Task: estimate the r2SCAN meta-GGA result for Ti2CTe (R3m).
Answer: reflectivity at 450 nm 42 %, reflectivity at 550 nm 45 %, reflectivity at 633 nm 46 % and reflectivity at 650 nm 47 %

Q: What does r2SCAN meta-GGA give for Hf3C2As (P63/mmc)?
A: The reflectivity at 450 nm is 43 %, the reflectivity at 550 nm is 58 %, the reflectivity at 633 nm is 49 % and the reflectivity at 650 nm is 48 %.

Q: What does r2SCAN meta-GGA give for La₅B₂N₆ (C2/m)?
A: The reflectivity at 450 nm is 25 %, the reflectivity at 550 nm is 23 %, the reflectivity at 633 nm is 21 % and the reflectivity at 650 nm is 22 %.

Task: estimate the r2SCAN meta-GGA result for Y₈C₃OSe₄ (R3̄m).
Answer: reflectivity at 450 nm 28 %, reflectivity at 550 nm 30 %, reflectivity at 633 nm 29 % and reflectivity at 650 nm 28 %

Q: What does r2SCAN meta-GGA give for LaNi₃Pd₂ (P6/mmm)?
A: The reflectivity at 450 nm is 57 %, the reflectivity at 550 nm is 58 %, the reflectivity at 633 nm is 60 % and the reflectivity at 650 nm is 60 %.

Task: estimate the r2SCAN meta-GGA result for Mn₄Co₃Ni (I4/mmm).
Answer: reflectivity at 450 nm 52 %, reflectivity at 550 nm 49 %, reflectivity at 633 nm 46 % and reflectivity at 650 nm 46 %

Q: What does r2SCAN meta-GGA give for Y₂AgAu₃Al₄ (P4̄m2)?
A: The reflectivity at 450 nm is 45 %, the reflectivity at 550 nm is 43 %, the reflectivity at 633 nm is 57 % and the reflectivity at 650 nm is 58 %.

Q: What does r2SCAN meta-GGA give for Zr₆AuGa (Pm3̄)?
A: The reflectivity at 450 nm is 60 %, the reflectivity at 550 nm is 67 %, the reflectivity at 633 nm is 73 % and the reflectivity at 650 nm is 72 %.